Computed values

r2SCAN gives Zr6Zn5Ga intermetallic (space group Immm, No. 71) an imaginary part of the interband dielectric function at 3 eV of 16 and an imaginary part of the interband dielectric function at 5 eV of 7.1.
r2SCAN predicts that NbMnGa2 intermetallic (space group P4/mmm, No. 123) has an imaginary part of the interband dielectric function at 0.5 eV of 35, an imaginary part of the interband dielectric function at 0.75 eV of 36, an imaginary part of the interband dielectric function at 1 eV of 33, an imaginary part of the interband dielectric function at 1.25 eV of 39, an imaginary part of the interband dielectric function at 1.5 eV of 31 and an imaginary part of the interband dielectric function at 2 eV of 21.
r2SCAN gives La2Cu2Al intermetallic (space group Immm, No. 71) an imaginary part of the interband dielectric function at 3 eV of 7.2 and an imaginary part of the interband dielectric function at 5 eV of 7.2.
r2SCAN predicts that CaAg6Au6 intermetallic (space group Immm, No. 71) has an imaginary part of the interband dielectric function at 0.5 eV of 79, an imaginary part of the interband dielectric function at 0.75 eV of 43, an imaginary part of the interband dielectric function at 1 eV of 28, an imaginary part of the interband dielectric function at 1.25 eV of 20, an imaginary part of the interband dielectric function at 1.5 eV of 12 and an imaginary part of the interband dielectric function at 2 eV of 6.0.
r2SCAN predicts that Tm5Ge3C (space group P63/mcm, No. 193) has an imaginary part of the interband dielectric function at 3 eV of 11 and an imaginary part of the interband dielectric function at 5 eV of 8.2.
r2SCAN predicts that MgPdAg intermetallic (space group P63/mmc, No. 194) has an imaginary part of the interband dielectric function at 3 eV of 8.2 and an imaginary part of the interband dielectric function at 5 eV of 2.6.
r2SCAN predicts that HfMoZn4 intermetallic (space group F-43m, No. 216) has an imaginary part of the interband dielectric function at 0.5 eV of 77, an imaginary part of the interband dielectric function at 0.75 eV of 41, an imaginary part of the interband dielectric function at 1 eV of 47, an imaginary part of the interband dielectric function at 1.25 eV of 19, an imaginary part of the interband dielectric function at 1.5 eV of 18 and an imaginary part of the interband dielectric function at 2 eV of 21.
r2SCAN predicts that Zr6Ru5Al7 (space group P63/mcm) has an imaginary part of the interband dielectric function at 3 eV of 16 and an imaginary part of the interband dielectric function at 5 eV of 8.6.
r2SCAN gives Sc7Ru3 intermetallic (space group C2/m, No. 12) an imaginary part of the interband dielectric function at 3 eV of 17 and an imaginary part of the interband dielectric function at 5 eV of 8.9.
r2SCAN predicts that Sc4Rh2PtIn (space group R-3m) has an imaginary part of the interband dielectric function at 3 eV of 9.9 and an imaginary part of the interband dielectric function at 5 eV of 11.
r2SCAN gives MgIn2Ga (space group P4/mmm) an imaginary part of the interband dielectric function at 0.5 eV of 75, an imaginary part of the interband dielectric function at 0.75 eV of 135, an imaginary part of the interband dielectric function at 1 eV of 115, an imaginary part of the interband dielectric function at 1.25 eV of 49, an imaginary part of the interband dielectric function at 1.5 eV of 28 and an imaginary part of the interband dielectric function at 2 eV of 19.
r2SCAN predicts that the palladium zinc phosphide Pd6Zn2P (space group P-62m, No. 189) has an imaginary part of the interband dielectric function at 0.5 eV of 100, an imaginary part of the interband dielectric function at 0.75 eV of 69, an imaginary part of the interband dielectric function at 1 eV of 31, an imaginary part of the interband dielectric function at 1.25 eV of 21, an imaginary part of the interband dielectric function at 1.5 eV of 15 and an imaginary part of the interband dielectric function at 2 eV of 13.
r2SCAN predicts that the palladium germanide PdGe4 (space group Ccce, No. 68) has an imaginary part of the interband dielectric function at 3 eV of 21 and an imaginary part of the interband dielectric function at 5 eV of 7.3.
r2SCAN gives Hf2Ni2Cu intermetallic (space group Immm, No. 71) an imaginary part of the interband dielectric function at 3 eV of 14 and an imaginary part of the interband dielectric function at 5 eV of 7.9.
r2SCAN predicts that the niobium platinum antimonide Nb6PtSb (space group Pm-3, No. 200) has an imaginary part of the interband dielectric function at 0.5 eV of 93, an imaginary part of the interband dielectric function at 0.75 eV of 57, an imaginary part of the interband dielectric function at 1 eV of 48, an imaginary part of the interband dielectric function at 1.25 eV of 56, an imaginary part of the interband dielectric function at 1.5 eV of 53 and an imaginary part of the interband dielectric function at 2 eV of 34.
r2SCAN gives La2PtCuGe4 (space group Amm2) an imaginary part of the interband dielectric function at 3 eV of 14 and an imaginary part of the interband dielectric function at 5 eV of 8.1.